Calculated properties

| compound | space group | functional | unit cell volume [Å³] | number of atoms in the cell |
|---|---|---|---|---|
| In5As2Sb3 | I-4m2 | DFT (LDA) | 629.0 | 20 |
| CaAuGe (calcium gold germanide) | P-6m2, #187 | PET-OMat-S (machine-learned potential) | 64.63 | 3 |